Computed values

PBE predicts that Sn2CO6 in C222 has a cell volume V (18 atoms) of 303.6 Å³. r2SCAN gives YSc3C2Te2 in P3m1 a cell volume V of 154.4 Å³ and a number of formula units Z of 1. PBE predicts that CaAl2Si2-type BaCd2As2 in P-3m1 has a cell volume V of 142.5 Å³ and a number of atoms in the cell of 5. GFN1-xTB (tight binding) predicts that In4As3N in P-43m has a cell volume V of 196.8 Å³, a number of atoms in the cell of 8 and a volume per atom of 24.61 Å³. r2SCAN gives the Au-In-Al compound Au2InAl2 in P63/mmc a cell volume V (10 atoms) of 197.6 Å³ and a volume per atom of 19.76 Å³. PBEsol predicts that Mn2Zr2CSi2 in I4/mmm has a cell volume V (Z = 2) of 190.5 Å³ and a volume per atom of 13.61 Å³. PET-OMat-S (machine-learned potential) gives In2GaAlAsP3 in Pmm2 a cell volume V of 193.5 Å³, a number of atoms in the cell of 8 and a volume per atom of 24.18 Å³. PBEsol gives AlGaO3 in R3c a cell volume V (hexagonal axes, Z = 6) of 273.4 Å³. r2SCAN+rVV10 predicts that NaOH·H2O in Pbca has a cell volume V (Z = 8) of 414.7 Å³. PBE+D3(BJ) gives Re3S4Cl in P-1 a cell volume V (16 atoms) of 322.3 Å³. PET-OMat-S (machine-learned potential) predicts that the tantalum tungsten carbide Ta4WC5 in R-3m has a cell volume V (hexagonal axes, 30 atoms) of 332.2 Å³. PET-OMat-S (machine-learned potential) gives In4As3P in Cm a cell volume V of 461.6 Å³ and a number of formula units Z of 2.